When a sodium-on-strontium substitution (NaSr) in orthorhombic distrontium silicide (space group Pnma) (4c site (0.15, 0.25, 0.58)) is calculated with HSE06, the transition level ε(0/−) measured from the VBM is 0.01 eV and the transition level ε(0/−) measured down from the CBM is 0.81 eV.

We ran HSE06 on a chlorine-on-oxygen substitution (Cl_O) in YVO4 (yttrium orthovanadate) (space group Cmcm) (site (0, 0.26, 0.06), multiplicity 8, Wyckoff letter f) and found that its transition level ε(+/0) measured from the VBM is 3.00 eV and its transition level ε(+/0) measured down from the CBM is 1.88 eV.

We ran DD-RSH-CAM on a silver-on-zirconium substitution (AgZr) in monoclinic zirconia and found that its transition level ε(+/0) measured from the VBM is 0.68 eV, its transition level ε(+/0) measured down from the CBM is 5.60 eV, its transition level ε(0/−) measured from the VBM is 1.51 eV, its transition level ε(0/−) measured down from the CBM is 4.76 eV, its transition level ε(−/2−) measured from the VBM is 2.31 eV and its transition level ε(−/2−) measured down from the CBM is 3.96 eV.

We ran r2SCAN with HSE06 band edges on a gadolinium-on-sodium substitution (GdNa) in NaLuS2 (sodium lutetium sulfide) (space group R-3m) (remark: further charges may be stable; 4f levels left out) and found that its transition level ε(2+/0) measured from the VBM is 2.99 eV and its transition level ε(2+/0) measured down from the CBM is 0.29 eV.